Calculated properties

r²SCAN predicts that LaZr intermetallic in Pbcm has a unit cell volume (Z = 4) of 246.6 Å³.
r²SCAN gives fluorite-type PtSn2 in Fm-3m a volume of the unit cell of 271.7 Å³, a number of atoms in the cell of 12 and a volume per atom of 22.64 Å³.
PBE predicts that strontium lead zirconium oxide (SrPbZr$_{2}$O$_{6}$) in I-42m has a unit cell volume (20 atoms) of 284.6 Å³ and a volume per atom of 14.23 Å³.
PET-OMat-S (machine-learned potential) predicts that indium gold antimonide (In$_{2}$AuSb$_{3}$) in P-3m1 has a volume of the unit cell (Z = 1) of 164.3 Å³.
r2SCAN+rVV10 predicts that thallium fluoride (TlF) in P-43m has a cell volume (Z = 4) of 166.6 Å³.
r²SCAN predicts that TiNbCN in P4/mmm has a unit cell volume of 41.80 Å³ and a number of formula units Z of 1.
PET-OMat-S+D3(BJ) (machine-learned potential) gives BiNbS$_{2}$Se$_{2}$ in Pm a volume of the conventional unit cell (6 atoms) of 146.9 Å³.
MACE-MPA-0 (machine-learned potential) predicts that RuCo$_{2}$Rh$_{3}$Al$_{6}$ intermetallic in Pmm2 has a volume of the unit cell of 155.2 Å³ and a number of formula units Z of 1.
r²SCAN predicts that A15 V$_{3}$Pd has a conventional cell volume (Z = 2) of 109.7 Å³.
PBE+D3 gives orthorhombic ZnSiN$_{2}$ a unit cell volume of 165.0 Å³ and a number of formula units Z of 4.
LDA predicts that NiCuAl2 in P4/mmm has a unit cell volume of 47.24 Å³ and a number of atoms in the cell of 4.
PBEsol predicts that Ag3Cu3SnSb in Pmm2 has a cell volume V of 131.1 Å³ and a number of atoms in the cell of 8.
r²SCAN predicts that Fe3OsN4 in I-42m has a volume of the unit cell (16 atoms) of 183.4 Å³.
r²SCAN predicts that cesium rhodium fluoride (Cs$_{3}$RhF$_{6}$) in Fm-3m has a volume of the conventional unit cell (Z = 4) of 857.2 Å³ and a volume per atom of 21.43 Å³.
PBEsol predicts that barium hafnium sulfide (Ba$_{3}$Hf$_{2}$S$_{7}$) in I4/mmm has a volume of the conventional unit cell (24 atoms) of 611.9 Å³.
MACE-MPA-0 (machine-learned potential) gives hafnium indium nitride (Hf$_{3}$InN$_{4}$) in Pm-3m a unit cell volume of 95.58 Å³ and a number of formula units Z of 1.
LDA gives NbHfCN in R3m a volume of the unit cell (hexagonal axes, Z = 3) of 132.7 Å³.
PBEsol predicts that MnPSe$_{3}$ in R-3 has a unit cell volume (hexagonal axes) of 684.6 Å³, a number of atoms in the cell of 30 and a volume per atom of 22.82 Å³.
PET-OMAD-S (machine-learned potential) gives indium gallium arsenide (InGaAs$_{2}$) in P3m1 a volume of the unit cell of 102.0 Å³ and a number of formula units Z of 1.
PBEsol gives Ag$_{2}$In$_{3}$ intermetallic in P4/mbm a unit cell volume of 219.4 Å³ and a number of atoms in the cell of 10.
r2SCAN+U predicts that lithium copper oxide (LiCuO) in I4/mmm has a unit-cell volume of 270.5 Å³ and a number of atoms in the cell of 24.
PET-OMat-S+D3(BJ) (machine-learned potential) gives MgCdZnTe$_{2}$Se in C2 a volume of the unit cell (Z = 4) of 712.0 Å³.
PBE gives lead zinc sulfide (PbZnS$_{2}$) in R3m a conventional cell volume (hexagonal axes) of 323.8 Å³, a number of atoms in the cell of 12 and a volume per atom of 26.99 Å³.
revPBE gives potassium antimonide (KSb) in P2$_{1}$/c a unit cell volume (Z = 8) of 673.0 Å³.
PBE predicts that diamond-cubic Ge has a unit-cell volume of 192.1 Å³ and a number of atoms in the cell of 8.
PBEsol predicts that In6N4PAs in P3m1 has a unit-cell volume of 225.0 Å³, a number of atoms in the cell of 12 and a volume per atom of 18.75 Å³.
r2SCAN+U predicts that vanadium oxide (VO) in Amm2 has a unit cell volume of 240.2 Å³ and a number of atoms in the cell of 24.
r²SCAN gives gallium tin antimonide (GaSnSb) in P-3m1 a unit cell volume (6 atoms) of 187.8 Å³.
HSEsol predicts that radium nitride (RaN$_{2}$) in C2/c has a unit cell volume (12 atoms) of 232.4 Å³.
r2SCAN+rVV10 gives magnesium mercury selenide (MgHg$_{2}$Se$_{3}$) in Imm2 a unit cell volume (12 atoms) of 335.3 Å³ and a volume per atom of 27.94 Å³.
r²SCAN predicts that In$_{3}$Al$_{2}$N$_{2}$P$_{3}$ in Imm2 has a volume of the unit cell of 379.9 Å³ and a number of atoms in the cell of 20.
HSE06 predicts that rubidium potassium lead arsenide (RbKPb$_{2}$As$_{2}$) in P3m1 has a unit cell volume of 208.1 Å³ and a number of atoms in the cell of 6.